DFT results

[r2SCAN meta-GGA] Ta₃Mo₂ intermetallic in R3̄m: shear modulus = 78.4 GPa, Young's modulus = 211 GPa, Poisson ratio = 0.35, density = 14.4 g/cm³, hydrostatic bulk modulus = 231 GPa, universal anisotropy index = 0.47
[HSE06 + SOC] Hf2Ru3Sb2 in R3m, holes: highest power factor over relaxation time (300 K) = 7.3 ×10¹⁰ W/(m K² s), highest power factor over relaxation time (600 K) = 23 ×10¹⁰ W/(m K² s), highest power factor over relaxation time (900 K) = 42 ×10¹⁰ W/(m K² s)
[r²SCAN+rVV10] Ba₆I₃RhTe₂ in C2/m: electrons per atom (filled shells, Ba 5p) = 6.0, band centre from the Fermi level (filled shells, Ba 5p) = -14.83 eV, electrons per atom (filled shells, Rh 4d) = 9.1, band centre from the Fermi level (filled shells, Rh 4d) = -2.18 eV, electrons per atom (filled shells, Te 5s) = 1.9, band centre from the Fermi level (filled shells, Te 5s) = -11.76 eV
[r²SCAN+rVV10] NH4Sn(SO4)F in P21/c: field gradient Vzz (S) = -2.23 ×10²¹ V/m², field gradient's asymmetry (S) = 0.44, quadrupole coupling size (S) = 3.75 MHz, highest NQR line (S) = 1.93 MHz, field gradient Vzz (F) = 8.16 ×10²¹ V/m², field gradient's asymmetry (F) = 0.36
[r2SCAN meta-GGA] La2Ni4Ge3Sb in P-4m2: colour CIELAB (L*) = 74, colour CIELAB (a*) = -1, colour CIELAB (b*) = 7, colour CIELAB (C*) = 7
[spin-polarised G0W0 from HSE06] Fe2AlVO6 in R3, start: HSE06: margin from the conduction edge up to the lowest empty d level by G0W0 from HSE06 = 0.00 eV
[HSE06 hybrid DFT] CMg₄N₄ in Pnma: calculated least direct gap = 3.28 eV, density = 2.74 g/cm³, energy above competing phases = 77 meV/atom
[GAM] Rb2NbO3F in I4mm, (100) surface, 10.0 Å film: surface electron affinity = 2.9 eV
[r²SCAN+rVV10] C₁₈H₁₄O in P2₁: electron density of states mass = 4.6 m_e, effective density of conduction states at 300 K = 2.5e+20 per cm³, distance to the next conduction band = 0.00 eV, hole mass = 1.4 m_e, hole density of states mass = 3.4 m_e, effective density of valence states at 300 K = 1.6e+20 per cm³
[r2SCAN meta-GGA] Ca₂LaCu₆ intermetallic in P6/mmm: states at the Fermi level = 0.59 per eV per atom
[r2SCAN meta-GGA] Zr3Co2IrGa3 in P-62m: electrons per atom (filled shells, Zr 4d) = 3.1, band centre from the Fermi level (filled shells, Zr 4d) = -2.29 eV, electrons per atom (filled shells, Co 3d) = 7.8, band centre from the Fermi level (filled shells, Co 3d) = -1.97 eV, electrons per atom (filled shells, Ir 5d) = 8.0, band centre from the Fermi level (filled shells, Ir 5d) = -3.00 eV
[DFT-LDA] TaNb₂Mo₉ intermetallic in Immm (remark: doubtful: it includes the strain energy of another functional's geometry): energy of mixing from NbMo3 and TaMo3 in the Fm-3m structure = -0.283 meV/atom
[r²SCAN+rVV10] Gd(NO3)3 in P21/c: layer thickness between outermost nuclei = 9.60 Å, layer strain when freed = 0.0 %, layer spacing in the crystal = 10.89 Å, shortest contact between layers = 2.94 Å
[rVV10] C₁₄H₁₀Bi₄ in P1̄: energy of formation = 0.1 eV/atom
[PBE0] β-silicon nitride in P6₃/m, defect pair of antisite Si on the N sublattice and P substituting for Si (remark: some electrons of P_Si–Si_N(-3) may be the host's own; P_Si–Si_N can rearrange into a lower defect): binding energy (positive if they attract) (P_Si(-2) + Si_N(-1) → P_Si–Si_N(-3)) = 3.34 eV
[r²SCAN + SOC] RuBr3 in Pmmn, electrons (remark: The undoped crystal's own electrons and holes change the coefficient by 10 μV/K or more up to 10¹⁹ per cm³ at 300 K, up to 10²⁰ at 600 K and up to 10²¹ at 900 K, and the second set's often at heavier doping and lower temperature too. Those values hang on the gap, and on giving electrons and holes the same relaxation time. r2SCAN usually makes a gap too narrow. HSE06 gives these bands a gap of 1.11 eV): Seebeck coefficient at 300 K (doping 1e+18 per cm³) = -194 μV/K, Seebeck coefficient at 300 K (doping 1e+19 per cm³) = -233 μV/K, Seebeck coefficient at 300 K (doping 1e+20 per cm³) = -239 μV/K, Seebeck coefficient at 300 K (doping 1e+21 per cm³) = -70 μV/K